First-principles data

EuB$_2$O$_4$Cl (P-1, no. 2)
functional: DFT (r2SCAN)
ΔE$_{hull}$: 33 meV atom⁻¹
crystal binding energy relative to isolated atoms: 6.09 eV/atom
volumetric mass density: 4.37 g/cm³

Sc$_3$RuAg$_2$ (P4/mmm, no. 123)
functional: PET-OMat-S (machine-learned potential)
G$_H$: 38.64 GPa
VRH-averaged elastic modulus E: 101.7 GPa
C$_{11}$: 150.6 GPa
C$_{12}$: 66.06 GPa
C$_{13}$: 70.09 GPa
C$_{33}$: 119.4 GPa

In5GaSb5As (P3m1), +1.5% biaxial strain in the (0001) plane
functional: HSE12
calculated minimum vertical band gap: 0.237 eV

Sr$_2$AgAuCo$_2$Si$_4$ (C222, no. 21)
functional: SevenNet-l3i5 (machine-learned potential)
remark: without LO-TO splitting
highest optical phonon frequency at Γ: 348 cm-1

P6/mmm LaCu2(0001) on P-3m1 Ag2BaS2(0001)
functional: r2SCAN+rVV10 with HSE06 band edges
remark: this method failed a lab check: a barrier's change between two metals on one substrate
barrier height Φ$_{Bn}$: 0.50 eV
barrier height Φ$_{Bp}$: 1.48 eV

TiGaSi (Cmcm, no. 63), +1.6% [010] uniaxial strain
functional: DFT-PBEsol
frequency of the lowest Γ-point optical mode (negative values denote imaginary frequencies): 105.1 cm-1

SrAgGa$_2$Al (I-4m2, no. 119)
functional: DFT (r2SCAN)
Bader partial charge averaged over Sr sites: 1.36 e
Bader partial charge averaged over Ag sites: -0.60 e
Bader partial charge averaged over Ga sites: -0.86 e
Bader partial charge averaged over Al sites: 0.96 e

K$_2$LiMnP$_2$ (Ibam, no. 72)
functional: DFT (r2SCAN)
magnitude of the Li quadrupole coupling constant: 0.131 MHz
highest-frequency Li NQR line: 0.066 MHz
EFG V$_{zz}$ (Mn): 2.20 ×10²¹ V/m²
η of the EFG at Mn: 0.91
magnitude of the Mn quadrupole coupling constant: 17.6 MHz
highest-frequency Mn NQR line: 4.71 MHz

1T-GeS2 (P-3m1)
functional: PBEsol, with the gap widened to HSE06's
ε$_∞$ (scissor-corrected to the HSE06 gap): 7.9
total (electronic + ionic) dielectric constant with the gap shifted to that of HSE06: 16.7

Ba3RhC4 (C2/m)
functional: DFT (r2SCAN)
elastic stiffness constant C$_{46}$: 9.1 GPa

ZrAsS (Immm)
functional: DFT (r2SCAN)
imaginary dielectric function ε$_2$ (interband only) at 0.5 eV: 14
imaginary dielectric function ε$_2$ (interband only) at 0.75 eV: 11
imaginary dielectric function ε$_2$ (interband only) at 1 eV: 9.0
imaginary dielectric function ε$_2$ (interband only) at 1.25 eV: 7.8
imaginary dielectric function ε$_2$ (interband only) at 1.5 eV: 8.3
imaginary dielectric function ε$_2$ (interband only) at 2 eV: 21

ScFeB2O6 (R-3)
functional: PET-OMat-S (machine-learned potential)
remark: not the ground state
frequency of the lowest Γ-point optical mode (negative values denote imaginary frequencies): 206.2 cm-1

CsTlCl$_3$ (I4/m, no. 87)
functional: r2SCAN+rVV10 shifted to the HSE06 gap
ordinary refractive index at 589 nm: 2.37
index of refraction along c at a wavelength of 589 nm: 2.47

C$_{10}$H$_8$O$_6$Zn (C2/c, no. 15)
functional: r2SCAN+rVV10
phonon contribution to the Helmholtz free energy (T = 50 K): 190 meV atom⁻¹
phonon contribution to the Helmholtz free energy (T = 100 K): 188 meV atom⁻¹
phonon contribution to the Helmholtz free energy (T = 200 K): 182 meV atom⁻¹
phonon contribution to the Helmholtz free energy (T = 298 K): 173 meV atom⁻¹
phonon contribution to the Helmholtz free energy (T = 600 K): 122 meV atom⁻¹
phonon contribution to the Helmholtz free energy (T = 1000 K): 16 meV atom⁻¹

ZrFe$_6$Ge$_6$ (P6/mmm, no. 191)
functional: DFT (r2SCAN)
solar absorptance of an opaque sample: 45 %
T$_{lum}$ (film thickness 10 nm): 20 %
width of the energy range where the principal components of Re ε differ in sign: 0.00 eV
average interband ε₂ between 800 and 2500 nm: 43

a-As$_{0.17}$Sb$_{0.24}$Te$_{0.08}$Se$_{0.51}$
functional: r2SCAN+rVV10
remark: a learned potential made the glass; this method failed its lab check; its conductivities tend to be low
100 K thermal conductivity by the Allen-Feldman (AF) method: 0.142 W/(m·K)
150 K thermal conductivity by the Allen-Feldman (AF) method: 0.150 W/(m·K)
200 K thermal conductivity by the Allen-Feldman (AF) method: 0.153 W/(m·K)
250 K thermal conductivity by the Allen-Feldman (AF) method: 0.155 W/(m·K)
400 K thermal conductivity by the Allen-Feldman (AF) method: 0.157 W/(m·K)
500 K thermal conductivity by the Allen-Feldman (AF) method: 0.157 W/(m·K)

KNiPaO$_4$ (Imma, no. 74)
functional: r2SCAN+U
m$_e$*: 21.00 m_0

MgZn3Te4 (P3m1)
functional: DFT-PBEsol
remark: doubtful
one-third of the trace of the high-frequency dielectric tensor: 8.097
long-wavelength index of refraction (isotropic average): 2.845

BaPtF$_6$ (R-3m, no. 166), hole-type charge carriers
functional: HSE06 + SOC
remark: The holes are so heavy that they may hop rather than move in bands, which the calculation assumes
Seebeck coefficient S at T = 300 K and doping concentration 1e+18 cm⁻³: 822 uV/K
Seebeck coefficient S at T = 300 K and doping concentration 1e+19 cm⁻³: 623 uV/K
Seebeck coefficient S at T = 300 K and doping concentration 1e+20 cm⁻³: 424 uV/K
Seebeck coefficient S at T = 300 K and doping concentration 1e+21 cm⁻³: 224 uV/K

CaYRh$_2$ (Fm-3m, no. 225)
functional: DFT (r2SCAN)
volume-normalized absorption cross section of a small nanosphere in water (400–700 nm): 28 μm²/μm³
volume-normalized absorption cross section of a small nanosphere in water (700–1350 nm): 5.5 μm²/μm³

Tm2Au (Pnma)
functional: DFT (r2SCAN)
NN Tm–Au separation: 2.83 Å

wurtzite GaN (P6$_3$mc, no. 186)
functional: r2SCAN+D4
hole effective mass (harmonic mean over directions): 0.440 m_0
lab value: hole mass = 0.6 m_e (hexagonal, 298 K)

FePtNi$_{10}$ (C2/m, no. 12), -0.8% [010] uniaxial strain
functional: SevenNet-0 (machine-learned potential)
remark: without LO-TO splitting
highest optical phonon frequency at Γ: 296 cm-1

Cs$_2$CdU$_3$O$_{12}$ (R-3m, no. 166)
functional: DFT (r2SCAN)
NN U–O separation: 1.91 Å
NN Cd–O separation: 2.27 Å
NN Cs–O separation: 3.39 Å

LaYO$_3$/4H-SiC gate stack
functional: dielectric-dependent PBE0
remark: a learned potential made the glass
calculated E$_g$ of the dielectric: 5.386 eV

Rb$_2$Au$_2$Sn (C2/c, no. 15)
functional: DFT (r2SCAN)
imaginary dielectric function ε$_2$ (interband only) at 3 eV: 5.4
imaginary dielectric function ε$_2$ (interband only) at 5 eV: 3.7

Ag$_2$Pd$_3$Zn (P4/mmm, no. 123)
functional: DFT-PBEsol
bulk modulus B: 158 GPa

VW$_2$Pt$_8$ (C2/m, no. 12)
functional: DFT (r2SCAN)
bulk resistivity times mean free path along the axis where the product is largest: 25.8 ×10⁻¹⁶ Ω m²

Ti6Ru5Ir (Immm), (001) surface, 19.4 Å film
functional: optB88-vdW
D(E) averaged from about 0.2 eV below to about 0.2 eV above E$_F$: 0.507 states/eV per atom

LaCu$_2$Al$_5$ (Immm, no. 71)
functional: DFT (r2SCAN)
orbital-resolved DOS at E$_F$ for La 5d (eV⁻¹ per La atom): 0.55
orbital-resolved DOS at E$_F$ for La 4f (eV⁻¹ per La atom): 0.12
orbital-resolved DOS at E$_F$ for Cu 3d (eV⁻¹ per Cu atom): 0.077
orbital-resolved DOS at E$_F$ for Al 3p (eV⁻¹ per Al atom): 0.19

Cu$_2$HgSn$_2$O$_4$ (Pmn2$_1$, no. 31)
functional: r2SCAN+rVV10
calculated VBM–CBM gap: 0.00 eV

Sc$_8$C$_3$NS$_3$ (R-3m, no. 166)
functional: DFT (r2SCAN)
rigidity modulus: 94.1 GPa
elastic modulus (E): 226 GPa
Poisson's ratio ν: 0.20
volumetric mass density: 3.59 g/cm³
bulk modulus of elasticity: 126 GPa
universal anisotropy: 0.09